| compound | symmetry | case | functional | remark | result | experiment |
|---|---|---|---|---|---|---|
| GaI₂ | C2/m, No. 12 | - | r²SCAN+rVV10 | - | hole mass (at 25° from c) 0.55 m_e; hole mass (along b) 1.4 m_e; hole mass (at 6° from [101]) 1.7 m_e | - |
| Al₈Ir₂V (010) | Immm, No. 71 | - | r2SCAN | - | surface energy 1.78 J/m² | - |
| CdAg₂SiTe₄ | I4̄2m, No. 121 | lithium-on-cadmium substitution (LiCd), optimal growth conditions for forming the defect | r²SCAN+rVV10 with HSE06 band edges | - | formation energy with Fermi level in mid gap 0.02 eV | - |
| Ti2InGa | P4/mmm | neutral O interstitial, 32-atom cell, from the pure elements | HSE06 | doubtful: it includes the strain energy of another functional's geometry | formation energy -2.73 eV | - |
| Zn₃AgLa₂Ge₄ | P4̄m2, No. 115 | - | r2SCAN | - | states at the Fermi level per eV per atom of its element (La 5d) 0.17; states at the Fermi level per eV per atom of its element (La 4f) 0.083; states at the Fermi level per eV per atom of its element (Ag 4d) 0.031; states at the Fermi level per eV per atom of its element (Zn 3d) 0.007; states at the Fermi level per eV per atom of its element (Ge 4s) 0.024; states at the Fermi level per eV per atom of its element (Ge 4p) 0.18 | - |
| In₄Pt₂LaSr | Amm2, No. 38 | - | r2SCAN | - | wavelength (dip in reflectance) 620 nm; reflectance (dip in reflectance) 51 % | - |
| MnMgSi₂O₆ | C2/c, No. 15 | - | r²SCAN+U | - | electron density of states mass 0.44 m_e; effective density of conduction states at 300 K 7.3e+18 per cm³; distance to the next conduction band of its spin 1.56 eV; hole mass 14 m_e; hole density of states mass 18 m_e; effective density of valence states at 300 K 1.9e+21 per cm³ | - |
| ScIr3 | I4/mmm | - | r2SCAN | - | unscreened plasma energy of free electrons 4.71 eV; least unscreened plasma energy over polarisations 3.15 eV; lowest plasmon 13.20 eV; plasmonic quality −ε1/ε2 at 633 nm 0.20; sunlight absorbed by an opaque piece 34 %; daylight through a 10 nm film 16 % | - |
| YScPt4Si2 | Amm2 | - | r2SCAN | - | field gradient Vzz (Y) -3.26 ×10²¹ V/m²; field gradient's asymmetry (Y) 0.44; field gradient Vzz (Sc) 1.08 ×10²¹ V/m²; field gradient's asymmetry (Sc) 0.93; quadrupole coupling size (Sc) 5.76 MHz; highest NQR line (Sc) 1.12 MHz | - |
| BeZn₃Se₄ | I4̄2m, No. 121 | - | r2SCAN | - | electron mass (in the ab plane) 0.17 m_e; electron mass (along c) 0.18 m_e | - |
| HfZrCu4 | F-43m | - | r2SCAN | - | density 9.870 g/cm³; mean distance to the nearest neighbour 2.640 Å; lattice constant a 7.064 Å; mean distance from the Cu site to its 6 nearest neighbours 2.498 Å | - |
| W₅NbTa₄ (101) | P4/mmm, No. 123 | film thickness 9.4 Å | r2SCAN | - | density of states within about 0.2 eV of the Fermi level 0.770 states/eV per atom | - |
| Nb3SBr7 | P3m1 | sheet, 1 layer | r²SCAN+D3(BJ) | - | cleavage energy 0.31 J/m² | - |
| Ga₂Bi₂BaO₇ | C2, No. 5 | - | r2SCAN | - | energy above hull 41 meV/atom; cohesive energy 4.61 eV/atom; density 6.25 g/cm³; formation energy with spin-orbit coupling -1.863 eV/atom | - |
| Sn₃MnBa₄O₁₂ | Im3̄m, No. 229 | temperature: 300 K | r²SCAN+U | - | median free path (heat carriers) 31 nm; median speed (heat carriers) 3.1 km/s; median lifetime (heat carriers) 11 ps | - |
| RhIn on Si(001) | - | - | r2SCAN | - | interface energy -0.14 J/m² | - |
| InGa2AlP4 | P-42m | - | HSE06 | - | calculated smallest direct gap 2.223 eV | - |
| C9H8MnO6 | P21 | - | r²SCAN+rVV10 | - | distance to the next valence band of its spin 0.00 eV | - |
| ZnAs2 | P21/c | holes | HSE06 with spin–orbit coupling | - | Seebeck coefficient at 300 K (doping 1e+18 per cm³) 469 μV/K; Seebeck coefficient at 300 K (doping 1e+19 per cm³) 274 μV/K; Seebeck coefficient at 300 K (doping 1e+20 per cm³) 101 μV/K; Seebeck coefficient at 300 K (doping 1e+21 per cm³) 24 μV/K | - |
| NbTaN₂ | P31m, No. 157 | - | BEEF-vdW | - | volume 11.6 Å³ per atom | - |
| CsCl-type IrSc | - | hole-type charge carriers | HSE06 with spin–orbit coupling | - | highest power factor over relaxation time (300 K) 14 ×10¹⁰ W/(m K² s); highest power factor over relaxation time (600 K) 39 ×10¹⁰ W/(m K² s); highest power factor over relaxation time (900 K) 63 ×10¹⁰ W/(m K² s) | - |
| CsNaNbOF5 | Pbcn | - | r2SCAN | - | field gradient Vzz (Na) -0.47 ×10²¹ V/m²; field gradient's asymmetry (Na) 0.56; quadrupole coupling size (Na) 1.19 MHz; highest NQR line (Na) 0.628 MHz; field gradient Vzz (Nb) -11.7 ×10²¹ V/m²; field gradient's asymmetry (Nb) 0.16 | - |
| GePO₃F | P2₁/c, No. 14 | - | r²SCAN+rVV10 | - | bulk modulus 23 GPa | - |
| Ni2MnIn | Fm-3m | - | r2SCAN | - | lattice constant a 6.037 Å | a = 6.07 Å (Cu2MnAl type) |